DFT results

Zn2Sn2SbP3 (space group C2, no. 5) | r²SCAN | energy of the cheapest swap of two unlike atoms: 0.68 eV
ScCuSb (scandium copper antimonide) (space group R3m, no. 160) | r²SCAN (remark: another defect is cheaper) | energy of the cheapest swap of two unlike atoms: 3.13 eV
Ag2HgSiTeSe3 (space group P1, no. 1), elements: metals | r2SCAN+rVV10 | energy of the cheapest swap of two unlike atoms: 0.18 eV
SrTe2 (space group I4/mcm), elements: metals | r2SCAN+rVV10 | energy of the cheapest swap of two unlike atoms: 3.63 eV